First-principles data

glassy germanium-tellurium-selenium (17 at.% Ge, 45 at.% Te and 38 at.% Se) was studied in r2SCAN with HSE06's shift (remark: a learned potential made the glass), where its refractive index at 1550 nm equals 3.536.